DFT results

According to PET-OMAD-S (machine-learned potential), ZnCdHg6S4Te2Se2 (space group Cm) has a unit cell volume of 875.6 Å³ and a number of formula units Z of 2.
At the DFT (PBEsol) level, CdMgO3Sn (space group No. 156) shows a unit cell volume (12 atoms) of 183.7 Å³.
According to DFT (PBE), GeMgO4Zn (space group No. 74) has a unit cell volume (Z = 4) of 296.4 Å³.
According to r2SCAN+U+rVV10, F5H8N2V (space group No. 62) has a volume of the unit cell of 513.3 Å³ and a number of atoms in the cell of 64.
At the rVV10 level, CsInTe2 (space group C2/c) (remark: it relaxed far from the starting structure) shows a cell volume of 2801 Å³, a number of formula units Z of 16 and a volume per atom of 43.77 Å³.
At the MACE-MPA-0 (machine-learned potential) level, Al3Co4Cr (space group No. 123) shows a unit cell volume (Z = 1) of 92.52 Å³.
At the DFT (PBEsol) level, CoFeNi4Ta2 (space group No. 65) shows a conventional cell volume of 190.5 Å³ and a number of atoms in the cell of 16.
According to rev-vdW-DF2, Mg2CdSn5O8 (space group Pm) has a volume of the unit cell (Z = 1) of 280.9 Å³ and a volume per atom of 17.55 Å³.
According to MACE-MPA-0 (machine-learned potential), Ge3NiRhSi (space group No. 8) has a unit cell volume (Z = 2) of 193.2 Å³ and a volume per atom of 16.10 Å³.
At the rev-vdW-DF2 level, Ba2BiN4V (space group No. 99) shows a volume of the unit cell (8 atoms) of 147.0 Å³.
At the DFT (r2SCAN) level, Co2IPr2Si2 (space group No. 115) shows a unit cell volume (Z = 1) of 161.8 Å³.
According to SevenNet-l3i5 (machine-learned potential), Cs2F6LiRh (space group No. 164) has a unit cell volume (10 atoms) of 183.7 Å³ and a volume per atom of 18.37 Å³.
At the r2SCAN+rVV10 level, Cl5CsSn2 (space group No. 140) shows a cell volume (Z = 4) of 961.0 Å³ and a volume per atom of 30.03 Å³.
According to SevenNet-l3i5 (machine-learned potential), CoMnNi3Pt3 (space group No. 99) has a volume of the conventional unit cell (Z = 1) of 106.6 Å³ and a volume per atom of 13.32 Å³.
According to DFT (r2SCAN), PrCuBi2 (space group P4/nmm) has a unit-cell volume of 210.0 Å³ and a number of atoms in the cell of 8.
According to DFT (PBEsol), CoFe6Mn (space group No. 166) has a volume of the unit cell (hexagonal axes, 24 atoms) of 260.3 Å³ and a volume per atom of 10.85 Å³.